Simulation summary

Within r2SCAN0, BaFeF4 (space group Cmc21) is found to have a cell volume V (Z = 4) of 361.2 Å³ and a volume per atom of 15.05 Å³.